Computed values

1. Si4GeC3 (space group P-43m): HSE06 hybrid DFT unit cell volume 100.8 Å³, number of formula units Z 1, volume per atom 12.61 Å³